When trigonal InSnSb in P3m1, No. 156 is calculated with PBEsol+D3(BJ), the volume of the unit cell is 80.00 Å³ and the number of formula units Z is 1.

When Ni4AlGe3 in Im-3m is calculated with HSE06, the volume of the unit cell (Z = 2) is 194.8 Å³.

We ran GGA-PBEsol on tetragonal Y2ScSi2 in P4/mbm, No. 127 and found that its unit cell volume is 215.5 Å³ and its number of atoms in the cell is 10.

We ran GGA-PBEsol on tetragonal MnPtCoPd in P4mm, No. 99 (remark: not the ground state) and found that its unit cell volume is 54.08 Å³ and its number of formula units Z is 1.

We ran optB88-vdW on hexagonal CdTe and found that its conventional cell volume (Z = 2) is 146.3 Å³.

We ran r2SCAN+rVV10 on orthorhombic Na2AuBi in Cmcm, No. 63 and found that its cell volume is 416.2 Å³ and its number of atoms in the cell is 16.

When rhombohedral La2PTe in R-3m, No. 166 is calculated with r2SCAN+SOC, the unit cell volume (hexagonal axes) is 370.9 Å³, the number of formula units Z is 3 and the volume per atom is 30.91 Å³.

When orthorhombic SiSe2 in Ibam is calculated with rev-vdW-DF2, the cell volume V (Z = 4) is 331.7 Å³.